Simulation summary

PBE run on MgNbSn (P4/nmm) finished: cell volume (6 atoms) = 128.6 Å³
PBE+D3(BJ) run on TiPtS2Se2 (P2/m) finished: cell volume (Z = 1) = 118.2 Å³
PBEsol run on Cu₂NiPb (#225) finished: cell volume = 227.9 Å³, number of formula units Z = 4
N12 run on Ti3VC2 (R-3m) finished: cell volume (hexagonal axes) = 436.2 Å³, number of atoms in the cell = 36, volume per atom = 12.12 Å³
PET-OMAD-S+D3(BJ) (machine-learned potential) run on F₆NO₂V (#65) finished: cell volume = 257.3 Å³, number of formula units Z = 2
r²SCAN run on Cu₂MoO₃ (#11) finished: cell volume = 918.7 Å³, number of formula units Z = 12
PBEsol run on BaCoGa₆ (#123) finished: cell volume = 151.2 Å³, number of formula units Z = 1
r²SCAN run on NaYbP2O7 (P21/c) finished: cell volume (44 atoms) = 601.5 Å³
r2SCAN+rVV10 run on Cs₃FeS₅ (#15) finished: cell volume (36 atoms) = 1216 Å³
r²SCAN run on TiTc2 (Cmmm) finished: cell volume (Z = 4) = 175.2 Å³
r2SCAN-L run on cubic Laves phase Cu₂Mg finished: cell volume (24 atoms) = 341.5 Å³
HSE12s run on CGaV₂ (#166) finished: cell volume (hexagonal axes) = 139.6 Å³, number of atoms in the cell = 12